First-principles data

PBEsol predicts that Cd7MgS6Se2 [P3m1, no. 156] has a hole effective mass mh* harmonically averaged over directions of 0.404 m₀.
r²SCAN+D3(BJ)-ATM predicts that Cd4SSeTe2 [Cm, no. 8] has a hole effective mass mh* harmonically averaged over directions of 0.223 m₀.
PBEsol predicts that Cd2PbSe2Te [P3m1, no. 156] has a hole effective mass mh* harmonically averaged over directions of 0.406 m₀ and a median ħω of optical transitions of 3.603 eV.
WC gives lead-tin yellow type I [I4/mmm, no. 139] (at 3 GPa) (remark: doubtful) a hole effective mass mh* harmonically averaged over directions of 0.651 m₀.
TASK predicts that NaLiMgS2 [I-4m2, no. 119] has a hole effective mass mh* harmonically averaged over directions of 1.016 m₀.
AK13 predicts that Ca3HgZn2Te6 [P3m1, no. 156] has a hole effective mass mh* harmonically averaged over directions of 0.401 m₀.
r2SCAN predicts that ZrPtO4 [I41md, no. 109] has a hole effective mass mh* harmonically averaged over directions of 1.581 m₀.
vdW-DF2 gives CoIn2S4 [I-4, no. 82] a hole effective mass mh* harmonically averaged over directions of 1.081 m₀ and a maximum site-projected spin moment of 2.185 μB.
r²SCAN+rVV10 predicts that C16H4F10N4 [P-1, no. 2] (at 2 GPa) (remark: doubtful) has a hole effective mass mh* harmonically averaged over directions of 2.154 m₀.
LDA gives MgZnSn2O6 [R3] a hole effective mass mh* harmonically averaged over directions of 1.961 m₀.